DFT results

Q: What does r²SCAN give for SrPtAs2 (Cmcm)?
A: The conventional cell volume is 353.7 Å³ and the number of atoms in the cell is 16.